First-principles data

## MnCu₂ (Immm, no. 71)
PBEsol results
remark: without LO-TO splitting
highest zone-center phonon: 253 cm-1